| formula | symmetry | functional | result |
|---|---|---|---|
| Hf₇Si | P2₁/m | DFT (r2SCAN) | unit cell volume (Z = 10) 1690 Å³; volume per atom 21.13 Å³ |
| Ba2GeBi2 | C2/m | DFT (PBEsol) | unit cell volume 719.6 Å³; number of atoms in the cell 20; volume per atom 35.98 Å³ |